Computed values

## LaBeTiN3 [P21/m]
r2SCAN results
V$_{zz}$ at the La nucleus: -19.9 ×10²¹ V/m²
EFG asymmetry parameter η at the La site: 0.17
unsigned quadrupole coupling constant (QCC) of La: 99.1 MHz
highest nuclear quadrupole resonance frequency of lanthanum: 21.2 MHz
V$_{zz}$ at the Be nucleus: -0.168 ×10²¹ V/m²
EFG asymmetry parameter η at the Be site: 0.73

## Y$_{2}$AgGe$_{2}$ [#127]
r2SCAN results
V$_{zz}$ at the Y nucleus: 4.04 ×10²¹ V/m²
EFG asymmetry parameter η at the Y site: 0.88
V$_{zz}$ at the Ag nucleus: -0.18 ×10²¹ V/m²
EFG asymmetry parameter η at the Ag site: 0.00
V$_{zz}$ at the Ge nucleus: -12.1 ×10²¹ V/m²
EFG asymmetry parameter η at the Ge site: 0.12

## Ag$_{4}$Bi$_{2}$O$_{5}$ [#52]
r2SCAN results
V$_{zz}$ at the Bi nucleus: -52.9 ×10²¹ V/m²
EFG asymmetry parameter η at the Bi site: 0.59
unsigned quadrupole coupling constant (QCC) of Bi: 540 MHz
highest nuclear quadrupole resonance frequency of bismuth: 87.5 MHz

## LiScGe [#189]
r2SCAN results
V$_{zz}$ at the Li nucleus: 0.04 ×10²¹ V/m²
V$_{zz}$ at the Sc nucleus: 3.05 ×10²¹ V/m²
EFG asymmetry parameter η at the Sc site: 0.41
unsigned quadrupole coupling constant (QCC) of Sc: 16.2 MHz
highest nuclear quadrupole resonance frequency of scandium: 3.41 MHz

## YHBr$_{2}$ [#160]
r2SCAN+rVV10 results
V$_{zz}$ at the Y nucleus: 4.59 ×10²¹ V/m²
EFG asymmetry parameter η at the Y site: 0.00
V$_{zz}$ at the H nucleus: -0.49 ×10²¹ V/m²
EFG asymmetry parameter η at the H site: 0.00
unsigned quadrupole coupling constant (QCC) of H: 0.034 MHz
highest nuclear quadrupole resonance frequency of hydrogen: 0.026 MHz

## RbPdPS4 [I4/mcm]
r2SCAN+rVV10 results
V$_{zz}$ at the Rb nucleus: 3.37 ×10²¹ V/m²
EFG asymmetry parameter η at the Rb site: 0.00
unsigned quadrupole coupling constant (QCC) of Rb: 10.9 MHz
highest nuclear quadrupole resonance frequency of rubidium: 5.45 MHz
V$_{zz}$ at the P nucleus: -1.43 ×10²¹ V/m²
EFG asymmetry parameter η at the P site: 0.00

## AlV$_{2}$Se$_{4}$ [#227]
r2SCAN results
V$_{zz}$ at the Al nucleus: 0.03 ×10²¹ V/m²
V$_{zz}$ at the V nucleus: -1.02 ×10²¹ V/m²
EFG asymmetry parameter η at the V site: 0.25
unsigned quadrupole coupling constant (QCC) of V: 1.29 MHz
highest nuclear quadrupole resonance frequency of vanadium: 0.274 MHz
V$_{zz}$ at the Se nucleus: 13.2 ×10²¹ V/m²

## CuZn$_{3}$W$_{4}$O$_{16}$ [#3]
r2SCAN+U results
V$_{zz}$ at the Cu nucleus: 26.7 ×10²¹ V/m²
EFG asymmetry parameter η at the Cu site: 0.10
unsigned quadrupole coupling constant (QCC) of Cu: 142 MHz
highest nuclear quadrupole resonance frequency of copper: 71.3 MHz

## C$_{15}$H$_{11}$NOS$_{2}$ [#2]
r2SCAN+rVV10 results
V$_{zz}$ at the O nucleus: -14.8 ×10²¹ V/m²
EFG asymmetry parameter η at the O site: 0.03
unsigned quadrupole coupling constant (QCC) of O: 9.16 MHz
highest nuclear quadrupole resonance frequency of oxygen: 2.75 MHz
V$_{zz}$ at the N nucleus: -8.32 ×10²¹ V/m²
EFG asymmetry parameter η at the N site: 0.20

## Y2Rh2Ag [P4/mbm]
r2SCAN results
V$_{zz}$ at the Y nucleus: -6.97 ×10²¹ V/m²
EFG asymmetry parameter η at the Y site: 0.65
V$_{zz}$ at the Rh nucleus: 9.25 ×10²¹ V/m²
EFG asymmetry parameter η at the Rh site: 0.39
V$_{zz}$ at the Ag nucleus: 13.8 ×10²¹ V/m²
EFG asymmetry parameter η at the Ag site: 0.00

## SrNiGeN [#129]
r2SCAN results
V$_{zz}$ at the N nucleus: 2.25 ×10²¹ V/m²
EFG asymmetry parameter η at the N site: 0.00
unsigned quadrupole coupling constant (QCC) of N: 1.11 MHz
highest nuclear quadrupole resonance frequency of nitrogen: 0.834 MHz

## TlMnScSe$_{3}$ [#63]
r2SCAN+rVV10 results
V$_{zz}$ at the Tl nucleus: -3.24 ×10²¹ V/m²
EFG asymmetry parameter η at the Tl site: 0.47
V$_{zz}$ at the Mn nucleus: -3.42 ×10²¹ V/m²
EFG asymmetry parameter η at the Mn site: 0.01
unsigned quadrupole coupling constant (QCC) of Mn: 27.3 MHz
highest nuclear quadrupole resonance frequency of manganese: 8.18 MHz